Calculations on tetragonal Mg$_2$HfIn (P4/mmm) with r²SCAN yield a unit-cell volume of 84.08 Å³ and a number of formula units Z of 1.
With r²SCAN, we obtain for CuWS4 (P2/c) a unit-cell volume (12 atoms) of 221.1 Å³ and a volume per atom of 18.42 Å³.
With r²SCAN, we obtain for cubic CuVO$_3$ (Im$\bar{3}$) a unit-cell volume (40 atoms) of 376.0 Å³.
With PBEsol, we obtain for tetragonal AuMnSb (P4/nmm) (remark: not the ground state) a unit-cell volume of 121.6 Å³ and a number of formula units Z of 2.
With HSE06, we obtain for tetragonal RbAgC$_2$ (P4/mmm) a unit-cell volume of 110.2 Å³ and a number of atoms in the cell of 4.
With SevenNet-l3i5 (machine-learned potential), we obtain for monoclinic AlGa$_3$Sb$_3$As (Pm) a unit-cell volume of 226.3 Å³ and a number of formula units Z of 1.
With r²SCAN, we obtain for tetragonal Y$_5$Sb$_4$S (I4/m) a unit-cell volume of 564.0 Å³, a number of atoms in the cell of 20 and a volume per atom of 28.20 Å³.
With r²SCAN, we obtain for rhombohedral Mg$_3$SnSe$_2$Te$_2$ (R3m) a unit-cell volume (hexagonal axes, Z = 3) of 600.7 Å³ and a volume per atom of 25.03 Å³.
Calculations on Cd5STe3Se (P1) with Stillinger-Weber (force field) yield a unit-cell volume of 306.7 Å³ and a number of atoms in the cell of 10.
With r²SCAN, we obtain for cubic NaLi$_8$NSe$_3$ (Pm$\bar{3}$m) a unit-cell volume (Z = 1) of 194.7 Å³.
Calculations on In2Ge2S3 (R-3m) with r2SCAN+rVV10 yield a unit-cell volume (hexagonal axes, 84 atoms) of 2006 Å³.
Calculations on monoclinic Ta$_2$Nb$_2$AsP$_3$ (C2) with PBEsol yield a unit-cell volume (16 atoms) of 254.7 Å³.